Computed values

[SevenNet-l3i5 (machine-learned potential)] Ni1 Te1 [No. 63]: unit cell volume (8 atoms) = 147.9 Å³, volume per atom = 18.49 Å³